First-principles data

| Crystal | Space group | Method | Result |
|---|---|---|---|
| barium cobalt oxide BaCo₂O₄ | #19 | r2SCAN+U | conventional cell volume 432.9 Å³; number of formula units Z 4; volume per atom 15.46 Å³ |
| niobium arsenide NbAs | #109 | DFT-PBEsol | unit-cell volume (Z = 4) 137.1 Å³ |
| LaRuPdSi2 | I-4m2 | DFT-r2SCAN | unit cell volume 178.7 Å³; number of atoms in the cell 10 |
| Ca₄Ni intermetallic | #221 | SCAN+rVV10 | unit-cell volume 171.2 Å³; number of formula units Z 1 |
| gallium uranium chloride Ga₂UCl₆ | #14 | r2SCAN+U | unit cell volume 563.2 Å³; number of formula units Z 2 |
| mercury cadmium telluride Hg₃CdTe₄ | #31 | r2SCAN+rVV10 | unit-cell volume 556.0 Å³; number of formula units Z 2; volume per atom 34.75 Å³ |
| Zn₂HfSiO₆ | #146 | PBE+U | volume of the unit cell (hexagonal axes) 307.6 Å³; number of atoms in the cell 30 |
| In₄GaP₃As₂ | #160 | GFN1-xTB (tight binding) | unit-cell volume (hexagonal axes, 30 atoms) 778.5 Å³ |